Simulation summary

Task: estimate the EV93 result for MgAg2SiSe4 [I-4].
Answer: hole eff. mass (directional harmonic avg.) 1.096 m_e

Q: What does r2SCAN give for Mg2AlVO6 [R3]?
A: The highest linear electro-optical (Pockels) coefficient is 14.7 pm/V, the largest EO figure of merit n³r is 159 pm/V and the largest n³r divided by the dielectric constant along the field is 7.17 pm/V.

Q: What does HSE06 + spin-orbit coupling give for IrSF [P3m1]?
A: The σ_aa/τ at zero doping and T = 900 K is 5.6e-05 ×10¹⁸ per Ω m s and the intrinsic σ/τ along c at 900 K is 9.9e-05 ×10¹⁸ per Ω m s.

Task: estimate the r2SCAN+rVV10 result for the Pt4Ge(10-11) surface [P3m1] (remark: perhaps lowered by a distortion).
Answer: specific surface energy 1.19 J/m²

Task: estimate the r2SCAN result for Y2InAl2 [P4/mbm].
Answer: electric field gradient V_zz at Y -6.90 ×10²¹ V/m², quadrupole asymmetry parameter for yttrium 0.42, electric field gradient V_zz at In -2.07 ×10²¹ V/m², quadrupole asymmetry parameter for indium 0.00, unsigned quadrupole coupling constant (QCC) of In 38.6 MHz and highest NQR transition frequency for In 6.44 MHz

Task: estimate the r2SCAN+rVV10 result for C2H8Cl6CuNZr [P2_1/c].
Answer: band-gap shift per unit pressure 19.3 meV/GPa, calculated dE_g/d ln V -0.31 eV, calculated slope of the minimum direct gap vs. ln(V/V_0) -0.22 eV and B 16.1 GPa

Q: What does r2SCAN give for Pd4In [C2/m]?
A: The DOS at the Fermi level is 0.36 per eV per atom.

Task: estimate the r2SCAN shifted to the HSE06 gap result for MnMoN2 [Pbcm].
Answer: refractive index in the long-wavelength limit 3.78, high-frequency dielectric constant ε_∞ 14.3, optical constant n at 589 nm 4.70, zero-frequency electronic birefringence Δn(0) 0.285, birefringence at 589 nm 0.584 and direct-transition absorption onset at α = 1 × 10⁴ cm⁻¹ 1.80 eV

Task: estimate the r2SCAN result for NbMnC2 [R-3m] (remark: the magnetic order is undecided).
Answer: net magnetic moment μ 0.56 μB per atom

Task: estimate the r2SCAN with HSE06 band edges result for Si substituting for As in AlAsO4 [P3_121] (in the growth environment that most promotes this defect) (remark: further charges may be stable).
Answer: formation energy ΔE_f with the Fermi level at the center of the bandgap 1.27 eV

Task: estimate the r2SCAN+U result for Sr3HgV12O32 [C2/m].
Answer: bulk elastic modulus 63 GPa

Q: What does MACE-MPA-0 (machine-learned potential) give for B3N2As [P3m1] (with the lattice vectors of B3N2P) (remark: without LO-TO splitting)?
A: The ω_max(Γ) is 1214 cm^-1.

Task: estimate the r2SCAN result for TiAl3C3 [P63/mmc].
Answer: L* (CIELAB colour) 60, redness (a*) 4, CIELAB b* 4 and colour coordinate C* (CIELAB) 6

Task: estimate the r2SCAN result for SrGaZr2N4 [Cmcm].
Answer: volume per atom 13.3 Å³/atom

Q: What does r2SCAN give for La3RhAg [Cmcm]?
A: The imaginary part of the interband dielectric function at 0.5 eV is 84, the imaginary part of the interband dielectric function at 0.75 eV is 54, the imaginary part of the interband dielectric function at 1 eV is 37, the imaginary part of the interband dielectric function at 1.25 eV is 26, the imaginary part of the interband dielectric function at 1.5 eV is 22 and the imaginary part of the interband dielectric function at 2 eV is 16.

Task: estimate the HSE06 result for Au4Sn2BiSb [I4/mmm].
Answer: calculated band gap 0.00 eV